| crystal | space group | method | result |
|---|---|---|---|
| GaLa2Zn | Pmm2, No. 25 | r²SCAN | unit cell volume (4 atoms) 103.3 Å³ |
| HfSi4Ta4Ti3 | Amm2, No. 38 | r²SCAN | conventional cell volume 385.0 Å³; number of formula units Z 2 |
| MgRh2 | Pnma, No. 62 | r2SCAN+rVV10 | volume of the conventional unit cell 173.2 Å³; number of atoms in the cell 12 |
| Bi2Ir2Y7 | Imm2, No. 44 | r²SCAN | unit-cell volume (Z = 2) 608.7 Å³; volume per atom 27.67 Å³ |
| Mg4PdAg2Si | C2/m | GGA-PBEsol | unit cell volume (16 atoms) 272.8 Å³ |
| AsBa2Cs2P | P4mm, No. 99 | B1WC | volume of the unit cell 253.7 Å³; number of formula units Z 1 |
| FeGaSi | C2/m | GGA-PBEsol | unit cell volume (12 atoms) 164.0 Å³; volume per atom 13.67 Å³ |
| Ga2NdSb | P4/mmm, No. 123 | r²SCAN | conventional cell volume 92.05 Å³; number of formula units Z 1 |
| monoclinic scandium oxyfluoride | P21/c, No. 14 | r²SCAN | volume of the unit cell (Z = 4) 137.2 Å³ |
| Mg4Mo6O15 | Fmm2, No. 42 | r²SCAN | cell volume (100 atoms) 1103 Å³ |
| Ba2CuS3 | P-6, No. 174 | SevenNet-0 (machine-learned potential) | cell volume 213.3 Å³; number of formula units Z 1; volume per atom 35.56 Å³ |
| Ge2MgSnTe5 | P3m1, No. 156 | DFT-LDA | volume of the conventional unit cell (9 atoms) 239.0 Å³ |
| Ca3Cd2Se4Te | Cm, No. 8 | SevenNet-l3i5 (machine-learned potential) | volume of the conventional unit cell 536.8 Å³; number of atoms in the cell 20; volume per atom 26.84 Å³ |
| NbTi | Pm-3m, No. 221 | GGA-PBEsol | unit cell volume 33.52 Å³; number of atoms in the cell 2 |
| B4N3Sc5 | P-3m1, No. 164 | r²SCAN | volume of the conventional unit cell (12 atoms) 128.5 Å³; volume per atom 10.71 Å³ |
| AgKPb3 | I4mm, No. 107 | DFT-LDA | cell volume V 298.2 Å³; number of formula units Z 2 |